First-principles data

## CrGaLiO4 (space group #15)
r²SCAN+U shifted to the HSE06 gap results
theoretical absorption edge offset above Eg: 0.12 eV
direct-transition absorption onset at α = 10 × 10⁴ cm⁻¹: 2.52 eV
589 nm absorption coefficient due to k-conserving transitions: 0.00 per μm
ideal solar cell efficiency for a 0.5 μm thick absorber with direct absorption only: 15.4 %

## Au2S (gold(I) sulfide) (space group #63)
r²SCAN shifted to the HSE06 gap results
theoretical absorption edge offset above Eg: 0.18 eV
direct-transition absorption onset at α = 10 × 10⁴ cm⁻¹: 2.20 eV
589 nm absorption coefficient due to k-conserving transitions: 9.0 per μm
ideal solar cell efficiency for a 0.5 μm thick absorber with direct absorption only: 25.6 %

## Hg2AsCl2 (space group #12)
r²SCAN+rVV10 shifted to the HSE06 gap results
theoretical absorption edge offset above Eg: 0.42 eV
direct-transition absorption onset at α = 10 × 10⁴ cm⁻¹: 3.10 eV
589 nm absorption coefficient due to k-conserving transitions: 0.00 per μm
ideal solar cell efficiency for a 0.5 μm thick absorber with direct absorption only: 7.6 %

## PaNd2Rb2Se6 (space group #12)
r²SCAN+rVV10 shifted to the HSE06 gap results
remark: 4f levels left out
theoretical absorption edge offset above Eg: 0.06 eV
direct-transition absorption onset at α = 10 × 10⁴ cm⁻¹: 4.25 eV
589 nm absorption coefficient due to k-conserving transitions: 1.3 per μm
ideal solar cell efficiency for a 0.5 μm thick absorber with direct absorption only: 15.6 %

## Cs2CuI2Br4 (space group I4/mmm)
r²SCAN+rVV10 shifted to the HSE06 gap results
theoretical absorption edge offset above Eg: 0.61 eV
direct-transition absorption onset at α = 10 × 10⁴ cm⁻¹: 2.49 eV
589 nm absorption coefficient due to k-conserving transitions: 2.9 per μm
ideal solar cell efficiency for a 0.5 μm thick absorber with direct absorption only: 16.8 %

## Sr8Bi4H2O (space group I4/mmm)
r²SCAN shifted to the HSE06 gap + SOC results
theoretical absorption edge offset above Eg: 0.15 eV
direct-transition absorption onset at α = 10 × 10⁴ cm⁻¹: 2.00 eV
589 nm absorption coefficient due to k-conserving transitions: 12 per μm
ideal solar cell efficiency for a 0.5 μm thick absorber with direct absorption only: 27.3 %

## LaLu3S6 (space group P21/m)
r²SCAN shifted to the HSE06 gap results
theoretical absorption edge offset above Eg: 0.76 eV
direct-transition absorption onset at α = 10 × 10⁴ cm⁻¹: 3.73 eV
589 nm absorption coefficient due to k-conserving transitions: 0.035 per μm
ideal solar cell efficiency for a 0.5 μm thick absorber with direct absorption only: 8.7 %

## WMoSe2S2 (space group P3m1)
r²SCAN+rVV10 shifted to the HSE06 gap results
theoretical absorption edge offset above Eg: 0.95 eV
direct-transition absorption onset at α = 10 × 10⁴ cm⁻¹: 2.10 eV
589 nm absorption coefficient due to k-conserving transitions: 10 per μm
ideal solar cell efficiency for a 0.5 μm thick absorber with direct absorption only: 10.8 %

## perovskite BaZrS3 (space group Pnma)
r²SCAN+rVV10 shifted to the HSE06 gap results
theoretical absorption edge offset above Eg: 0.09 eV
direct-transition absorption onset at α = 10 × 10⁴ cm⁻¹: 2.23 eV
589 nm absorption coefficient due to k-conserving transitions: 5.6 per μm
ideal solar cell efficiency for a 0.5 μm thick absorber with direct absorption only: 23.9 %

## PdBiAgS3 (space group #19)
r²SCAN shifted to the HSE06 gap results
theoretical absorption edge offset above Eg: 0.07 eV
direct-transition absorption onset at α = 10 × 10⁴ cm⁻¹: 1.87 eV
589 nm absorption coefficient due to k-conserving transitions: 28 per μm
ideal solar cell efficiency for a 0.5 μm thick absorber with direct absorption only: 29.1 %

## Fe2TlCl6 (space group #5)
r²SCAN+U+rVV10 shifted to the HSE06 gap results
theoretical absorption edge offset above Eg: 0.72 eV
direct-transition absorption onset at α = 10 × 10⁴ cm⁻¹: 3.41 eV
589 nm absorption coefficient due to k-conserving transitions: 0.21 per μm
ideal solar cell efficiency for a 0.5 μm thick absorber with direct absorption only: 10.8 %

## ordered Rb1.5Li0.5CeS3 (space group #12)
r²SCAN+rVV10 shifted to the HSE06 gap results
theoretical absorption edge offset above Eg: 0.15 eV
direct-transition absorption onset at α = 10 × 10⁴ cm⁻¹: 2.68 eV
589 nm absorption coefficient due to k-conserving transitions: 0.00 per μm
ideal solar cell efficiency for a 0.5 μm thick absorber with direct absorption only: 10.2 %